Calculated properties

Q: What does DFT (r2SCAN) give for Zr5AgIn2 (#140)?
A: The cell volume is 710.1 Å³, the number of atoms in the cell is 32 and the volume per atom is 22.19 Å³.

Task: estimate the DFT (PBE) result for SnC (#166).
Answer: unit cell volume (hexagonal axes, Z = 6) 204.8 Å³

Task: estimate the HSEsol result for Co9Al2Ga (Immm) (remark: doubtful: the cell isn't fully relaxed).
Answer: unit cell volume 272.7 Å³, number of formula units Z 2 and volume per atom 11.36 Å³

Task: estimate the PET-OMAD-S+D3(BJ) (machine-learned potential) result for SrMgS2 (R-3m).
Answer: volume of the conventional unit cell (hexagonal axes, 12 atoms) 250.1 Å³ and volume per atom 20.84 Å³

Q: What does DFT (PBE) give for MoRu2Al (#225)?
A: The cell volume (16 atoms) is 228.6 Å³.

Task: estimate the DFT (r2SCAN) result for CrCu3Si8P12 (#1).
Answer: cell volume 434.9 Å³, number of formula units Z 1 and volume per atom 18.12 Å³

Q: What does DFT (r2SCAN) give for BaMgZnO3 (Cmcm)?
A: The unit cell volume is 320.6 Å³ and the number of formula units Z is 4.

Task: estimate the HSEsol result for YGaAl2 (#123).
Answer: conventional cell volume 74.41 Å³ and number of atoms in the cell 4

Q: What does AM05 give for PdTe2 (P-3m1)?
A: The cell volume V is 71.70 Å³ and the number of atoms in the cell is 3.

Task: estimate the SevenNet-l3i5 (machine-learned potential) result for L12 Fe3Pt.
Answer: unit cell volume (4 atoms) 52.29 Å³ and volume per atom 13.07 Å³

Q: What does DFT (r2SCAN) give for KCoCl3 (P63/mmc)?
A: The unit cell volume is 244.2 Å³, the number of atoms in the cell is 10 and the volume per atom is 24.42 Å³.

Q: What does optPBE-vdW give for rutile-type CaBr2 (P42/mnm)?
A: The cell volume is 205.3 Å³ and the number of formula units Z is 2.

Q: What does r2SCAN+rVV10 give for KIn5Sb5 (#166)?
A: The unit cell volume (hexagonal axes, 66 atoms) is 2438 Å³.

Q: What does rev-vdW-DF2 give for TaWMo2C4 (#25)?
A: The volume of the unit cell is 85.07 Å³ and the number of atoms in the cell is 8.

Task: estimate the DFT (PBEsol) result for NbCo2Pt (#225).
Answer: unit cell volume 207.6 Å³ and number of atoms in the cell 16

Q: What does r2SCAN+U give for RbCoO2 (#33)?
A: The volume of the unit cell (16 atoms) is 263.0 Å³.

Task: estimate the SCAN result for Sc2HfPt2 (#164).
Answer: unit-cell volume (5 atoms) 99.91 Å³ and volume per atom 19.98 Å³

Task: estimate the hybrid DFT (HSE06) result for HfWO5 (#129).
Answer: cell volume V 208.0 Å³, number of formula units Z 2 and volume per atom 14.86 Å³

Q: What does r2SCAN+U give for α-VO(SO4) (#85)?
A: The cell volume V (Z = 2) is 159.2 Å³ and the volume per atom is 11.37 Å³.

Task: estimate the PET-OMAD-S (machine-learned potential) result for RbAlSi (P63/mmc).
Answer: unit cell volume (Z = 2) 177.9 Å³

Task: estimate the PBE+D3 result for Au2Bi (#194).
Answer: volume of the conventional unit cell (6 atoms) 130.9 Å³

Task: estimate the DFT (r2SCAN) result for Li3AgCl4 (#160).
Answer: conventional cell volume (hexagonal axes) 665.3 Å³ and number of formula units Z 3

Task: estimate the r2SCAN+rVV10 result for BaMgSnS4 (#82).
Answer: unit-cell volume (Z = 2) 385.8 Å³ and volume per atom 27.56 Å³

Q: What does DFT (PBE) give for Pt5Ga3 (Cmmm)?
A: The cell volume V is 244.8 Å³, the number of formula units Z is 2 and the volume per atom is 15.30 Å³.